Computed values

We ran rVV10 on Ba2YCu3O7 in Pmmm and found that its total magnetic moment is 0.00 μB per formula unit.

We ran r2SCAN on PbBiNi2O6 in R3 and found that its net moment per formula unit is 0.81 μB.

We ran r2SCAN on TlPbVO4 in Ama2 and found that its magnetic moment is 0.00 μB per formula unit.

When NaZnSi3 in I4mm is calculated with r2SCAN, the total magnetic moment is 0.00 μB per formula unit.

We ran r²SCAN+U+rVV10 on V8O7F2 in R-3m and found that its total spin moment per formula unit is 0.00 μB.

When CoNiAs in P-62m is calculated with r2SCAN, the net magnetic moment per formula unit is 0.00 μB.

We ran r2SCAN on Ni5Zn in P-62m and found that its total spin moment is 2.63 μB per formula unit.

We ran r2SCAN on Ag7ZnGa7ReTe4S12 in P1 and found that its magnetic moment is 0.00 μB per formula unit.

When α-Ti2Be17 is calculated with r2SCAN, the net magnetic moment per formula unit is 0.00 μB.

We ran PBE on TiVO4 in Pc and found that its magnetic moment is 1.00 μB/formula unit.

We ran PBEsol on TiCo2Al in P4/mmm (remark: another spin order may be lower) and found that its total magnetic moment is 0.78 μB/formula unit.

When Heusler Pd2ZrIn is calculated with PBE, the net moment is 0.00 μB/formula unit.

When Li4SCl2 in I-42m is calculated with r²SCANh, the net moment per formula unit is 0.00 μB.

We ran optB88-vdW+U on C14H24CoN2O15P4 in C2/c (remark: another spin order may be lower) and found that its magnetic moment is 3.0 μB per formula unit.

When Ra5Nb4O15 in P-3m1 is calculated with r²SCAN+rVV10, the magnetic moment is 0.00 μB/formula unit.

We ran AM05 on PdPt4Ni3 in I4/mmm (remark: another spin order may be lower) and found that its total spin moment per formula unit is 3.81 μB.

When MnRhCoAl in P4_2/mmc is calculated with HSE06 (remark: another spin order may be lower), the magnetic moment is 5.17 μB/formula unit.

We ran B3LYP on Ba7MgW8O32 in P1 and found that its magnetic moment is 0.00 μB per formula unit.

When scacchite (MnCl2) is calculated with PBE (remark: in its own antiferromagnetic order), the net magnetic moment is 0.00 μB/formula unit.

We ran r²SCAN+U+rVV10 on Cs5RbZnCoO5 in Cm and found that its magnetic moment per formula unit is 3.00 μB.

We ran r²SCAN+SOC on FeAg2Cu in P4/mmm (remark: another spin order may be lower) and found that its net magnetic moment per formula unit is 3.05 μB.

We ran PBE on ZrNb4AlSn2 in I4/mcm and found that its total magnetic moment is 0.00 μB/formula unit.

We ran r²SCAN+rVV10 on BiPd2ZrS6 in P2_1/c and found that its net magnetic moment is 0.00 μB/formula unit.

We ran PBEsol on Co3Pd4 in C2/m and found that its total magnetic moment is 6.92 μB per formula unit.